Simulation summary

Q: What does r2SCAN meta-GGA give for CuGaSeS in I2<sub>1</sub>2<sub>1</sub>2<sub>1</sub>?
A: The bulk over shear modulus is 2.18, the longitudinal sound speed is 4.97 km/s, the transverse sound speed is 2.65 km/s, the mean sound speed is 2.96 km/s, the Debye temperature is 324 K and the minimum lattice thermal conductivity is 0.77 W/(m K).

Task: estimate the r2SCAN+rVV10 result for Ca<sub>2</sub>CdSb<sub>2</sub> in Pnma.
Answer: bulk over shear modulus 1.47, longitudinal sound speed 3.82 km/s, transverse sound speed 2.28 km/s, mean sound speed 2.52 km/s, Debye temperature 244 K and minimum lattice thermal conductivity 0.49 W/(m K)